First-principles data

According to PBEsol, RhCu5 (space group P4/mmm) has a unit cell volume of 71.47 Å³ and a number of formula units Z of 1.

According to r2SCAN, La5PdZn4 (space group P4/mmm) has a unit cell volume of 261.0 Å³ and a number of atoms in the cell of 10.

At the MACE-MPA-0 (machine-learned potential) level, YRu2Si2 (space group I4/mmm) shows a unit cell volume of 169.5 Å³ and a number of formula units Z of 2.

According to PET-MAD-S 1.6+D3(BJ) (machine-learned potential), SrMgZn2HF7 (space group Amm2) has a unit cell volume of 302.1 Å³ and a number of atoms in the cell of 24.

According to PBEsol, CsNaOsO4 (space group I-4) has a unit cell volume of 322.2 Å³, a number of atoms in the cell of 14 and a volume per atom of 23.01 Å³.

According to SevenNet-l3i5 (machine-learned potential), Al2PBi (space group R-3m) has a unit cell volume (hexagonal axes, 12 atoms) of 256.8 Å³.

At the PBE+D3(BJ) level, SnHfNb2S8 (space group P3m1) shows a unit cell volume of 242.6 Å³ and a number of formula units Z of 1.

According to PBEsol, Y2ScPt6Pd3 (space group C2/m) has a unit cell volume of 391.2 Å³ and a number of atoms in the cell of 24.

According to r2SCAN, Cd3Ga3Bi3SeS2 (space group Cm) has a unit cell volume of 700.9 Å³ and a number of atoms in the cell of 24.

According to PBEsol, CaAgBi (space group P6_3mc) has a unit cell volume of 153.7 Å³ and a number of atoms in the cell of 6.

According to r²SCAN+rVV10, rocksalt CaPo has a unit cell volume (Z = 4) of 275.3 Å³.

At the HSE06 level, MnCu5 (space group Cmmm) shows a unit cell volume (Z = 2) of 152.9 Å³ and a volume per atom of 12.74 Å³.

According to PBEsol, RhPtAl2 (space group P4/mmm) has a unit cell volume (Z = 1) of 55.32 Å³.

According to PET-MAD-S 1.6 (machine-learned potential), monoclinic Cu2GeS3 has a unit cell volume (24 atoms) of 438.9 Å³.

At the PET-OMAD-S (machine-learned potential) level, Ru2Nb3N5 (space group R-3m) shows a unit cell volume (hexagonal axes, 30 atoms) of 302.7 Å³ and a volume per atom of 10.09 Å³.

At the PET-OMat-S (machine-learned potential) level, FeIn2Si (space group P6_3/mmc) (remark: doubtful: it relaxed to a cell whose proportions differ from the given one's by over 8%) shows a unit cell volume (8 atoms) of 141.3 Å³.

At the PBEsol level, KAlO2 (space group P4_12_12) shows a unit cell volume of 233.8 Å³ and a number of atoms in the cell of 16.

According to PBEsol, SrCaMgAs2 (space group Cmc2_1) has a unit cell volume (20 atoms) of 517.7 Å³.

According to PBE, NaHgSb (space group P6_3/mmc) has a unit cell volume of 183.6 Å³, a number of atoms in the cell of 6 and a volume per atom of 30.60 Å³.

According to r²SCAN+U, Mg8Ni3O12 (space group P3_112) has a unit cell volume of 654.1 Å³ and a number of formula units Z of 3.

According to r2SCAN, TaRh3 (space group P63/mmc) has a unit cell volume (Z = 2) of 115.4 Å³ and a volume per atom of 14.43 Å³.

At the MACE-MPA-0 (machine-learned potential) level, TaNb2N3 (space group Cmmm) shows a unit cell volume of 265.5 Å³ and a number of formula units Z of 4.

According to r2SCAN, PtTe (space group Cmcm) has a unit cell volume (Z = 4) of 175.1 Å³.

According to r²SCAN+rVV10, RbLaSe2 (space group R-3m) has a unit cell volume (hexagonal axes) of 404.9 Å³ and a number of atoms in the cell of 12.